Computed values

| formula | space group | method | energy of formation [eV per atom] |
|---|---|---|---|
| ScAu3O6 | P-1 | GGA-PBEsol | -1.02 |